Computed values

When Ba2IrGe (R3m) is calculated with the Boltzmann equation for a metal (on r2SCAN's electron-phonon coupling, with PBEsol's spin-orbit correction), the r2SCAN electron mean free path at 300 K, including any spin-orbit correction is 3.1 nm, the ρph(300 K) from r2SCAN with any SOC correction is 91.61 micro-ohm cm, the line resistivity at 8 nm linewidth and 300 K (square cross-section, r2SCAN with any spin-orbit coupling correction) is 76.1 micro-ohm cm, the Drude transport lifetime τtr at T = 300 K is 7.6 fs, the resistivity anisotropy ρ_max/ρ_min (r2SCAN, with any spin-orbit correction) is 18.98 and the lowest principal value of ρe-ph at 300 K from r2SCAN with any correction for spin-orbit interaction is 62.68 micro-ohm cm.
We ran the Boltzmann equation for a metal (on r2SCAN's electron-phonon coupling, with PBEsol's spin-orbit correction) on ZrTaN (P4/nmm) and found that its r2SCAN electron mean free path at 300 K, including any spin-orbit correction is 6.5 nm, its ρph(300 K) from r2SCAN with any SOC correction is 22.22 micro-ohm cm, its line resistivity at 8 nm linewidth and 300 K (square cross-section, r2SCAN with any spin-orbit coupling correction) is 33.4 micro-ohm cm, its Drude momentum relaxation time of electrons at 300 K in r2SCAN, with any spin-orbit coupling correction included is 8.5 fs, its resistivity anisotropy ρ_max/ρ_min (r2SCAN, with any spin-orbit correction) is 1.52 and its lowest principal value of ρe-ph at 300 K from r2SCAN with any correction for spin-orbit interaction is 19.67 micro-ohm cm.